Formula  Symmetry  Theory  Remark  Total magnetic moment [μB per formula unit]
rhombohedral Bi1 Ca1 O6 Rh2  R3  r2SCAN  -  0.71
BiSc4Te3  I4/mmm  r²SCAN+rVV10  -  0.00
tetragonal Ag2 Cu1 Sc4  I4/mmm  r2SCAN  -  1.35
cubic antiperovskite Ca$_{3}$GeO  -  r2SCAN  -  0.00
NaAgBr2  R-3m  r2SCAN  -  0.00
rhombohedral Re2 Sn1 Ta5 W2  R-3m  r2SCAN  -  0.00
triclinic Eu2 F18 Mg7  P-1  PBE+U  another spin order may be lower  14.01
orthorhombic Co1 Mn1 Ni1 Pt1  Pmmm  vdW-DF2  another spin order may be lower  6.28
cubic Al7 Ni16 Zr6  Fm-3m  r2SCAN  -  0.00
orthorhombic Co1 Ni2 Ti1  Amm2  r2SCAN  -  0.90
tetragonal As3 B1 Ga2 O12  I-4  HSE06  -  0.00
Li2MgTiO4  P2/m  r²SCAN+rVV10  -  0.00
Ge2SeS  R3m  r²SCAN+rVV10  -  0.00
triclinic Cl8 H2 Pt1 Rb1  P-1  r²SCAN+rVV10  -  1.00
cubic Fe1 Mo1 V2  F-43m  PBEsol  -  0.20
YBC  Cmcm  r²SCAN+rVV10  -  0.00
monoclinic Cu2 O4 Y1  C2/c  r²SCAN+U  -  0.00
orthorhombic Eu2 Ge6 Pd1 Pt1  Amm2  PBEsol+U  another spin order may be lower  13.96
monoclinic Pd2 Pt6 V1  C2/m  r2SCAN  -  0.00
rhombohedral Fe1 Mn1 O3  R3  r2SCAN  -  1.0
monoclinic Co2 In5 Zr4  P2/m  r2SCAN  -  0.00
cubic O8 Te3 Zr1  Ia-3  HSEsol  -  0.00
cubic Ca1 F6 Ir1  Fm-3m  r2SCAN  -  1.00
cubic Er1 Mg3  Fm-3m  PBEsol  other calculations of this phase find no net moment  2.46
tetragonal Co1 Ni8  I4/mmm  HISS  -  8.29
Hf3C2Sb2  P-3m1  PBEsol  -  0.00
monoclinic Na1 O2 Sm1  C2/c  HSE06  4f moments left out  0.00
NiAs-type MnSb  -  AM05  -  2.86
rhombohedral Cs1 F6 Rh1  R-3  r2SCAN  other calculations of this phase find no net moment  2.0
monoclinic Al3 Nb1 O12 P2  C2  r2SCAN  -  0.00
HgMn2O4  I41/amd  r²SCAN+U  -  0.00
rhombohedral Ge1 S2 Sn1  R3m  r2SCAN  -  0.00